Formula  Space group  Theory  Remark  Result
Ag$_{6}$Cu$_{2}$Zn  Fmmm, no. 69  r2SCAN+rVV10  -  unit cell volume 551.4 Å³; number of formula units Z 4
InGa2As3  Cm  PET-OMAD-S (machine-learned potential)  -  unit cell volume (Z = 4) 588.9 Å³; volume per atom 24.54 Å³
Li$_{2}$LaYS$_{4}$  I-4m2, no. 119  r2SCAN-L  -  unit cell volume (Z = 2) 351.4 Å³
Tl$_{3}$Al  P-6m2, no. 187  PET-OMat-S (machine-learned potential)  -  unit cell volume (4 atoms) 113.1 Å³
Mo2Si  I4/mcm  DFT-r2SCAN  -  unit cell volume 173.1 Å³; number of formula units Z 4
InGa  Aem2, no. 39  DFT-r2SCAN  -  unit cell volume 384.8 Å³; number of formula units Z 8
Nb2MoN3  P-6m2  DFT-r2SCAN  -  unit cell volume (Z = 1) 63.68 Å³; volume per atom 10.61 Å³
yttrium tribromide  C2/m, no. 12  HSE06+D3  -  unit cell volume 584.9 Å³; number of atoms in the cell 16; volume per atom 36.56 Å³
Mo$_{3}$Ag$_{4}$Cu  P2/m, no. 10  DFT-PBEsol  -  unit cell volume 124.0 Å³; number of atoms in the cell 8; volume per atom 15.50 Å³
RePt$_{3}$O$_{6}$  Cmmm, no. 65  DFT-r2SCAN  -  unit cell volume (Z = 2) 227.4 Å³
Ag$_{2}$GaBiGeO$_{6}$  C2, no. 5  DFT-r2SCAN  -  unit cell volume (Z = 2) 321.8 Å³; volume per atom 14.63 Å³
CaMgCo$_{2}$F$_{8}$  Cmmm, no. 65  r2SCAN+U  -  unit cell volume 298.1 Å³; number of atoms in the cell 24; volume per atom 12.42 Å³
NbVW$_{2}$  F-43m, no. 216  WC  -  unit cell volume 248.9 Å³; number of atoms in the cell 16
U2Ni3Al  P63/mmc  DFT-r2SCAN  doubtful  unit cell volume (Z = 2) 181.5 Å³; volume per atom 15.12 Å³
niobium(III) nitride  P6$_{3}$mc, no. 186  SevenNet-l3i5 (machine-learned potential)  -  unit cell volume (Z = 2) 53.76 Å³
NiAs-type RhBi  -  PET-OMat-S (machine-learned potential)  -  unit cell volume 86.28 Å³; number of atoms in the cell 4